DFT results

Task: estimate the r2SCAN result for AgRh(CO3)2 [P6_3/m].
Answer: cell volume 219.6 Å³, number of atoms in the cell 20 and volume per atom 10.98 Å³

Q: What does PBEsol give for Y4MnFe3Si4 [P-4m2]?
A: The cell volume is 207.2 Å³, the number of atoms in the cell is 12 and the volume per atom is 17.26 Å³.

Task: estimate the r2SCAN result for Pd3AgBi [P2_1/m].
Answer: cell volume (10 atoms) 173.2 Å³

Q: What does r2SCAN give for Cu2AuBe2 [I4/mmm]?
A: The cell volume is 112.1 Å³ and the number of atoms in the cell is 10.

Q: What does PET-OMAD-S (machine-learned potential) give for Ir4Bi4TeS3 [R3]?
A: The cell volume (hexagonal axes) is 731.2 Å³ and the number of formula units Z is 3.

Task: estimate the r2SCAN+rVV10 result for AgCuSiTe3 [P2_1/m].
Answer: cell volume (12 atoms) 285.1 Å³ and volume per atom 23.76 Å³

Task: estimate the PBEsol result for Cs2HgTe [Fm-3m].
Answer: cell volume (Z = 4) 682.0 Å³

Task: estimate the r2SCAN+SOC result for SrMg2PtSn [Fmm2].
Answer: cell volume 493.7 Å³ and number of formula units Z 4

Task: estimate the r2SCAN result for TaTiRu3Co3 [P4mm].
Answer: cell volume 103.3 Å³, number of atoms in the cell 8 and volume per atom 12.92 Å³

Q: What does PBEsol give for Zn2SSe [P3m1]?
A: The cell volume is 330.9 Å³ and the number of formula units Z is 4.

Task: estimate the r2SCAN result for LiMgBO3 [Cm].
Answer: cell volume (12 atoms) 112.8 Å³

Task: estimate the r2SCAN result for MnSiO3 [R-3].
Answer: cell volume (hexagonal axes) 283.4 Å³, number of atoms in the cell 30 and volume per atom 9.447 Å³

Task: estimate the PBE+D3(BJ) result for WSSe [P-6m2].
Answer: cell volume 111.5 Å³ and number of formula units Z 2

Task: estimate the PBEsol result for Ga2AlInP4 [Cm].
Answer: cell volume (16 atoms) 346.0 Å³ and volume per atom 21.63 Å³

Task: estimate the PBE result for Cd3ZnTe4 [P-43m].
Answer: cell volume 276.5 Å³ and number of formula units Z 1

Q: What does PBEsol give for scheelite SrWO4 [I4_1/a]?
A: The cell volume (24 atoms) is 347.7 Å³.

Task: estimate the r2SCAN result for Heusler Co2MnSi [Fm-3m].
Answer: cell volume (Z = 4) 174.1 Å³

Q: What does r2SCAN give for La2Nb2SiO9 [C2/m]?
A: The cell volume is 729.0 Å³ and the number of formula units Z is 4.

Task: estimate the r2SCAN result for BeZn5S3Te3 [P3m1].
Answer: cell volume (12 atoms) 276.0 Å³ and volume per atom 23.00 Å³

Task: estimate the r2SCAN+rVV10 result for Cu2NiCoTe8 [P-3m1].
Answer: cell volume 272.4 Å³ and number of formula units Z 1

Q: What does PBE give for marcasite-type FeP2?
A: The cell volume is 76.63 Å³ and the number of formula units Z is 2.

Task: estimate the PBEsol result for Pd2PtNi3 [R-3m].
Answer: cell volume (hexagonal axes, Z = 6) 458.7 Å³

Task: estimate the PBEsol result for KScSe2 [P-3m1].
Answer: cell volume (Z = 1) 102.3 Å³

Q: What does PBE give for Sr2InTaO6 [I4/m]?
A: The cell volume is 276.0 Å³ and the number of formula units Z is 2.

Task: estimate the Stillinger-Weber (force field) result for Cd3HgTe4 [Fmm2].
Answer: cell volume 1085 Å³ and number of formula units Z 4

Q: What does r2SCAN give for BaYCuS3 [Cmcm]?
A: The cell volume (Z = 4) is 555.7 Å³.

Q: What does r2SCAN give for Bi2PtAuO7 [Imma]?
A: The cell volume (44 atoms) is 583.0 Å³ and the volume per atom is 13.25 Å³.

Task: estimate the HSE06 result for Ca2Si3O8 [P2_1/c].
Answer: cell volume 702.0 Å³ and number of formula units Z 4

Task: estimate the r2SCAN result for AuAg2Se2 [C2/m].
Answer: cell volume 477.2 Å³ and number of atoms in the cell 20

Task: estimate the r2SCAN result for NbPt6Cd [P4/mmm].
Answer: cell volume (8 atoms) 126.6 Å³

Task: estimate the r2SCAN result for Na2TlAsO4 [I-42m].
Answer: cell volume (Z = 2) 247.5 Å³ and volume per atom 15.47 Å³

Task: estimate the r2SCAN+SOC result for CsAgAsCl6 [C2].
Answer: cell volume 609.4 Å³ and number of formula units Z 2